compound  space group  theory  result
NbMo3  Cmmm  SevenNet-l3i5 (machine-learned potential)  unit cell volume 131.2 Å³; number of atoms in the cell 8
LaTiTaO6  Pna21  DFT-r2SCAN  volume of the unit cell (36 atoms) 452.9 Å³; volume per atom 12.58 Å³
Sr2TiSnO6  Fm-3m  vdW-DF-C09  unit-cell volume 510.0 Å³; number of atoms in the cell 40; volume per atom 12.75 Å³
Tl2SbF5  Cmcm  DFT-PBE  unit cell volume (32 atoms) 693.1 Å³
CsTaCl6  F-43m  PET-OMat-S (machine-learned potential)  unit-cell volume 1211 Å³; number of formula units Z 4
NH4Se3F  P-1  r²SCAN+D4  conventional cell volume (18 atoms) 264.2 Å³
Ta3NbAu2  Fmm2  DFT-r2SCAN  cell volume V (24 atoms) 437.3 Å³
Fr2CsAgAt4  I-42m  r²SCAN+rVV10  unit cell volume 784.6 Å³; number of formula units Z 2
Cs2LiRhCl6  P-3m1  r²SCAN+rVV10  unit cell volume 260.4 Å³; number of formula units Z 1
Sn5C3  I-42m  PET-OMat-S+D3(BJ) (machine-learned potential)  unit cell volume 319.7 Å³; number of atoms in the cell 16
Ca2InNbO6  P21/c  r²SCAN+D4  volume of the unit cell 248.0 Å³; number of formula units Z 2; volume per atom 12.40 Å³
SrPdCl6  R-3m  r²SCAN+D3(BJ)  unit cell volume (hexagonal axes, Z = 3) 595.7 Å³
AgSnSb  P213  DFT-PBEsol  cell volume V 297.1 Å³; number of atoms in the cell 12
cubic BaSnO3  Pm-3m  optB88-vdW  unit cell volume 71.95 Å³; number of atoms in the cell 5
Ru3Pd2Ge2Si3  Cmmm  DFT-PBEsol  conventional cell volume 267.6 Å³; number of atoms in the cell 20
Cs7Mn2Br11  C2/m  r²SCAN+rVV10  conventional cell volume 1448 Å³; number of formula units Z 2; volume per atom 36.19 Å³